Q: What does SOGGA give for PtNbSi₂ in P4/nmm?
A: The unit cell volume is 118.7 Å³ and the number of atoms in the cell is 8.

Q: What does DFT-r2SCAN give for sodium bismuth fluoride in P4/mmm?
A: The unit cell volume (6 atoms) is 85.08 Å³.

Q: What does r2SCAN+rVV10 give for TeSe in P2?
A: The unit cell volume is 185.2 Å³, the number of atoms in the cell is 6 and the volume per atom is 30.87 Å³.

Task: estimate the SevenNet-0 (machine-learned potential) result for CoCu3Al6 in P3m1.
Answer: unit cell volume (Z = 1) 145.3 Å³